Computed values

formula & symmetry & system & theory & remark & result \\
\hline
TiVP2 & Imm2, orthorhombic & +1.6% biaxial strain parallel to (010) & DFT-PBEsol & doubtful: the smearing may have much effect on the result & net magnetic moment μ 0.00 μ_B/atom \\
Ca3Mn2FeGe3 & Pmmn & - & DFT-r2SCAN & - & E_f -0.52 eV/atom \\